Simulation summary

Crystal & Symmetry & Theory & Imaginary part of the interband dielectric function at 3 eV & Imaginary part of the interband dielectric function at 5 eV \\
\hline
Ba$_2$Ag$_5$Ge$_3$ & P-4m2 & DFT (r2SCAN) & 9.9 & 5.2 \\